DFT results

At the DFT-r2SCAN level, Ta5VC6 in #12 shows a magnetization M of 0.00 Bohr magnetons per atom. At the r²SCAN and r²SCAN+rVV10 level, CdIn2Se4 in I-42m shows an electronic contribution to the dielectric constant of 6.80, a phonon contribution to the static permittivity of 3.51, a refr. index of 2.61, a birefringence of 0.042, an electronic zero-frequency reflectivity R(0) of 0.199 and an electronic polarizability α_e of 31.2 Å³ per formula unit. At the DFT-r2SCAN level, La2Ru2In in Immm shows a La 5d projected DOS at the Fermi level (states/eV per La atom) of 0.60, a La 4f projected DOS at the Fermi level (states/eV per La atom) of 0.074, a Ru 4d projected DOS at the Fermi level (states/eV per Ru atom) of 1.02, an In 5s projected DOS at the Fermi level (states/eV per In atom) of 0.033 and an In 5p projected DOS at the Fermi level (states/eV per In atom) of 0.51. According to r²SCAN + SOC, holes in Mg3Nb2O8 in #12 has a S (900 K, doping 1e+18 cm⁻³) of 822 μV/K, a S (900 K, doping 1e+19 cm⁻³) of 624 μV/K, a S (900 K, doping 1e+20 cm⁻³) of 425 μV/K and a S (900 K, doping 1e+21 cm⁻³) of 224 μV/K. At the MACE-MPA-0+D3(BJ) (machine-learned potential) level, PtZr3S6Se2 in #166 shows a formation energy from the elements of -1.13 eV/atom. At the DFT-r2SCAN level, Ca2Pt4AgSb3 in #115 shows a DOS at the Fermi level (SOC included) of 0.39 per eV per atom. At the DFT-HSE06 level, a CsLiCdTe2(100) slab in #119 (film thickness 4.6 Å) shows a computed minimum vertical band gap of 2.807 eV. At the r²SCAN+rVV10 level, Sr2MnAs2 in #72 shows a shear elastic modulus of 27.1 GPa, an elastic modulus of 68.8 GPa, a lateral contraction ratio ν of 0.27, a density of 4.69 g/cm³, a bulk modulus B of 49.8 GPa and an elastic anisotropy (universal index) of 0.36.